| Compound | Space group | Case | Method | Remark | Formation energy with the Fermi level at midgap [eV] |
|---|---|---|---|---|---|
| LaTa3O9 | Pnma | interstitial Ta (Ta_i), in the growth that favours it most | r²SCAN with HSE06 band edges | further charges may be stable | -4.02 |
| magnesium selenite | Pnma | interstitial O (O_i), in the growth that favours it most | r²SCAN with HSE06 band edges | - | 2.72 |
| AgMg2GaTe4 | I-42m | Mg on Ga's site, in the growth that favours it most | r²SCAN+rVV10 with HSE06 band edges | - | 0.16 |
| BeSeO3·H2O | P2_12_12_1 | interstitial Be (Be_i), in the growth that favours it most | r²SCAN with HSE06 band edges | - | 3.89 |
| Hf3O3N2 | Cm | Hf vacancy (V_Hf), site 2a at 0.72 0 0.87, in the growth that favours it most | r²SCAN with HSE06 band edges | - | 5.93 |
| ordered Ba0.25Sr0.75F2 | Pm-3m | H in an interstitial position (H_i), in the growth that favours it most | r²SCAN with HSE06 band edges | - | 1.45 |
| Ga4GeSb2Te | I-42m | F on Te's site, in the growth that favours it most | r²SCAN+rVV10 with HSE06 band edges | - | 2.16 |
| Ge2ON2 | Cmc2_1 | substitutional C impurity at the O site (C_O), in equilibrium with the phases into which the crystal would decompose | r²SCAN with HSE06 band edges | further charges may be stable | 3.44 |
| chalcopyrite CuBSe2 | I-42d | Cu vacancy (V_Cu), in the growth that favours it most | r²SCAN with HSE06 band edges | - | -0.88 |
| RbBS3 | P2_1/c | substitutional Cl impurity at the S site (Cl_S), site 4e at 0.06 0.7 0.87, in the growth that favours it most | r²SCAN with HSE06 band edges | further charges may be stable | 1.62 |
| AgAlSiSe4 | I-4 | antisite Se on the Si sublattice (Se_Si), in the growth that favours it most | r²SCAN+rVV10 with HSE06 band edges | further charges may be stable | 1.58 |
| Cd3Se2S | Cc | substitutional Li impurity at the Cd site (Li_Cd), site 4a at 0 0.08 0, in the growth that favours it most | r²SCAN+rVV10 with HSE06 band edges | - | 0.46 |
| ZrGeTe4 | Cmc2_1 | substitutional O impurity at the Te site (O_Te), site 4a at 0 0.22 0.42, in the growth that favours it most | r²SCAN+rVV10 with HSE06 band edges | - | 1.69 |
| wurtzite-stannite Cu2HgSiS4 | - | substitutional Mg impurity at the Cu site (Mg_Cu), in the growth that favours it most | r²SCAN with HSE06 band edges | further charges may be stable | 0.69 |
| Cu2HfTe3 | C2/m | interstitial Hf (Hf_i), in the growth that favours it most | r²SCAN with HSE06 band edges | further charges may be stable | 3.21 |
| silver zinc phosphate | P2_1/c | O vacancy (V_O), site 4e at 0.35 0.67 0.12, in the growth that favours it most | r²SCAN with HSE06 band edges | further charges may be stable | 2.91 |
| chalcopyrite-type zinc germanium phosphide | - | antisite Zn on the Ge sublattice (Zn_Ge), in the growth that favours it most | r²SCAN with HSE06 band edges | - | 0.38 |
| C16H6O8Pb2 | C2/m | substitutional F impurity at the O site (F_O), site 8j at 0.2 0.19 0.79, in equilibrium with the phases into which the crystal would decompose | r²SCAN+rVV10 with HSE06 band edges | - | 1.79 |
| BaZn2O3 | Immm | interstitial O (O_i), in the growth that favours it most | r²SCAN with HSE06 band edges | - | 2.39 |
| rock-salt SrSe | Fm-3m | Li on Sr's site, in the growth that favours it most | r²SCAN+rVV10 with HSE06 band edges | further charges may be stable | 0.38 |
| Sr2CoTaO6 | Fm-3m | antisite Ta on the Co sublattice (Ta_Co), in the growth that favours it most | r²SCAN with HSE06 band edges | further charges may be stable | -0.87 |
| ordered Hg0.5Cd0.5O | R-3m | interstitial O (O_i), in equilibrium with the phases into which the crystal would decompose | r²SCAN with HSE06 band edges | further charges may be stable | 2.44 |
| Dy3CuGeSe7 | P6_3 | H in an interstitial position (H_i), in the growth that favours it most | r²SCAN with HSE06 band edges | - | 1.96 |
| ordered In0.5Ga0.5N | I-42d | substitutional Si impurity at the Ga site (Si_Ga), in equilibrium with the phases into which the crystal would decompose | r²SCAN with HSE06 band edges | Its formation energy is below zero at every Fermi level, so either the crystal takes up this defect in bulk, or a competing phase that would limit it isn't listed | -1.03 |